DFT results

At the r2SCAN meta-GGA level, Ti4CAs2P (space group P-3m1) (remark: metallic, and in good metals electrons carry most of the heat) shows a bulk over shear modulus of 1.55, a longitudinal sound speed of 7.35 km/s, a transverse sound speed of 4.33 km/s, a mean sound speed of 4.80 km/s, a Debye temperature of 583 K and a minimum lattice thermal conductivity of 1.5 W/(m K).

At the r2SCAN+rVV10 level, ZrInTe2 (space group P-3m1) shows a resistivity times mean free path along worst axis of 39.2 ×10⁻¹⁶ Ω m².

According to r2SCAN+rVV10 shifted to the HSE06 gap, NbH10C4OS2Cl3 (space group P1) has a refractive index at 589 nm (at 44° from c) of 1.84, a refractive index at 589 nm (at 14° from b) of 1.87 and a refractive index at 589 nm (at 50° from c) of 1.93.

At the MACE-MPA-0 (machine-learned potential) level, Mo3WC4 (space group Pmm2) shows a lowest optical phonon at the zone centre (negative if imaginary) of 134.8 cm⁻¹.

According to r2SCAN + spin-orbit coupling, holes in Ti3La2O9 (space group P-1) has a highest power factor over relaxation time (300 K) of 7.6 ×10¹⁰ W/(m K² s), a highest power factor over relaxation time (600 K) of 9.6 ×10¹⁰ W/(m K² s) and a highest power factor over relaxation time (900 K) of 11 ×10¹⁰ W/(m K² s).

At the r2SCAN+rVV10 level, PtOF2 (space group Pbcn) shows a density of 9.04 g/cm³, an energy above competing phases of 5 meV/atom and a cohesive energy of 3.84 eV/atom.

According to r2SCAN meta-GGA, Cu2Tl2CsF7 (space group Immm) has a sizes of spin moments (with spin-orbit coupling, Cu) of 0.72 μB.

According to r2SCAN meta-GGA, the (100) surface of ZnAs2 (space group P21/c) (ending in ZnAs over 2 As) has an outer atoms move out from slab middle (As) of 0.16 Å and an outer atoms move out from slab middle (Zn) of -0.41 Å.

At the r2SCAN meta-GGA level, GaMg2Si (space group P2_1/m) shows a unscreened plasma energy of free electrons of 4.99 eV, a least unscreened plasma energy over polarisations of 3.98 eV, a lowest plasmon of 14.12 eV, a sunlight absorbed by an opaque piece of 47 %, a daylight through a 10 nm film of 15 % and a width of hyperbolic range of 0.07 eV.

At the r2SCAN+rVV10 level, Pnma Pt2Ge3(100) on P-4m2 CdZnTe2(100) [zincblende (110)] (remark: this method failed a lab check: work of separation) shows a work of separation of 1.29 J/m².

At the PBEsol+D3 level, Mg3Hg2Se5 (space group R3m) (remark: doubtful: it includes the strain energy of another functional's geometry) shows an energy of formation of -0.82 eV per atom.

At the HSE06 + spin-orbit coupling level, holes in ZnSr2Te2F2 (space group P-4m2) shows a highest power factor over relaxation time (300 K) of 27 ×10¹⁰ W/(m K² s), a highest power factor over relaxation time (600 K) of 49 ×10¹⁰ W/(m K² s) and a highest power factor over relaxation time (900 K) of 65 ×10¹⁰ W/(m K² s).

According to r2SCAN meta-GGA, PtGeSe (space group P2_1/c) has a states at the Fermi level of 0.005 per eV per atom.

At the r2SCAN meta-GGA level, MoV6 (space group C2/m) (remark: metallic, and in good metals electrons carry most of the heat) shows a bulk over shear modulus of 3.43, a longitudinal sound speed of 5.57 km/s, a transverse sound speed of 2.55 km/s, a mean sound speed of 2.88 km/s, a Debye temperature of 358 K and a minimum lattice thermal conductivity of 1.0 W/(m K).

According to r2SCAN meta-GGA, Zr3Si2 (space group P4/mbm) has a shear modulus of 95 GPa and a Young's modulus of 231 GPa.

At the HSE06 hybrid DFT level, KSn3As3 (space group Pnma) shows a volume of 31.2 Å³ per atom.

According to r2SCAN meta-GGA, SnRhMg (space group P4/nmm) has an absorption of a small sphere in water (400 to 700 nm) of 22 μm²/μm³ and an absorption of a small sphere in water (700 to 1350 nm) of 6.6 μm²/μm³.

At the r2SCAN meta-GGA level, Al2GaSr8 (space group C2/m) shows a field gradient Vzz (Ga) of 2.93 ×10²¹ V/m², a quadrupole coupling size (Ga) of 12.1 MHz, a highest NQR line (Ga) of 6.10 MHz, a field gradient Vzz (Al) of -1.44 ×10²¹ V/m² and a field gradient's asymmetry (Al) of 0.73.

According to r2SCAN+rVV10, P41212 SiO2(001) on Fm-3m SnTe(100) has a shortest distance across of 2.08 Å.

According to r2SCAN+rVV10, C7H4N3OTl (space group P21/c) has a field gradient Vzz (Tl) of -10.1 ×10²¹ V/m², a field gradient's asymmetry (Tl) of 0.80, a field gradient Vzz (O) of 19.9 ×10²¹ V/m², a field gradient's asymmetry (O) of 0.97, a quadrupole coupling size (O) of 12.3 MHz and a highest NQR line (O) of 3.27 MHz.

According to HSE06 hybrid DFT, C9H5O5Re (space group P-1) has a calculated band gap of 4.30 eV.

According to r2SCANh, α-manganese molybdate has a calculated band gap of 3.10 eV.

At the r2SCAN meta-GGA level, Pt2LaMg2 (space group I4/mmm) shows a resistivity from phonons at 300 K (in the basal plane) of 15.61 μΩ cm, a resistivity from phonons at 300 K (along c) of 10.85 μΩ cm, an electron-phonon coupling constant λ of 0.305 and an electrons' mean free path at 300 K of 11.25 nm.

According to r2SCAN+U+rVV10, NiCdRbCl6 (space group C2) has an electrons per atom (filled shells, Cl 3p) of 5.6 and a band centre from the valence band top (filled shells, Cl 3p) of -1.48 eV.